Computed values

With GGA-PBEsol, we obtain for Ni3Pd5Se8 [C2/m] a unit cell volume of 539.5 Å³ and a number of atoms in the cell of 32.
Calculations on Ni2CuPb [Pmmn] with GGA-PBEsol yield a unit cell volume of 108.7 Å³ and a number of formula units Z of 2.
Calculations on BaCa3S4 [Cmmm] with SevenNet-l3i5+D3(BJ) (machine-learned potential) yield a cell volume of 399.7 Å³, a number of formula units Z of 2 and a volume per atom of 24.98 Å³.
Calculations on hexagonal sodium bismuthide [P63/mmc, #194] with GGA-PBEsol yield a unit cell volume of 244.1 Å³ and a number of formula units Z of 2.
With optB88-vdW, we obtain for ZnB4Sn [Pmmm, #47] a volume of the conventional unit cell (6 atoms) of 65.91 Å³.
Calculations on ZnAlAsSe [Pmm2] with r²SCAN yield a cell volume (4 atoms) of 91.32 Å³.
With GGA-PBEsol, we obtain for double perovskite LiLa2RuO6 a conventional cell volume of 241.0 Å³ and a number of formula units Z of 2.
With r²SCAN+D3(BJ), we obtain for Sb2GaP2As [P3m1, #156] a unit cell volume (Z = 1) of 172.0 Å³.
Calculations on PdAg4Au [C2/m, #12] with r²SCAN yield a unit cell volume (Z = 2) of 202.4 Å³ and a volume per atom of 16.87 Å³.
With r²SCAN+U, we obtain for Li2CoO3 [P21/m, #11] a unit cell volume of 191.0 Å³, a number of formula units Z of 4 and a volume per atom of 7.960 Å³.
Calculations on indium antimonide [P-6m2, #187] with AM05 yield a cell volume V (Z = 1) of 51.89 Å³ and a volume per atom of 25.95 Å³.
Calculations on CrMnO4 [Cmmm, #65] with MACE-MPA-0 (machine-learned potential) yield a conventional cell volume (12 atoms) of 118.4 Å³.
Calculations on C3Sb5As [P-1] with r²SCAN+rVV10 yield a volume of the unit cell (Z = 8) of 1709 Å³ and a volume per atom of 23.74 Å³.
Calculations on AgCrTiS4 [Imma] with r²SCAN yield a cell volume (Z = 4) of 537.8 Å³.
Calculations on CsNp2F8 [C2/m, #12] with r²SCAN+U yield a conventional cell volume of 365.9 Å³, a number of atoms in the cell of 22 and a volume per atom of 16.63 Å³.
With r²SCAN+rVV10, we obtain for C4H10CaN8O6 [P-1, #2] a unit cell volume (58 atoms) of 520.8 Å³ and a volume per atom of 8.980 Å³.